First-principles data

We ran B1WC on Al2 Ga1 In2 P5 (R3m) (at a pressure of 1 GPa) and found that its calculated band gap is 1.97 eV. We ran r2SCAN meta-GGA on Ga4 Mg3 Rh1 (C2/m) and found that its states at the Fermi level per eV per atom of its element (Rh 4d) is 0.35, its states at the Fermi level per eV per atom of its element (Ga 4s) is 0.064 and its states at the Fermi level per eV per atom of its element (Ga 4p) is 0.31.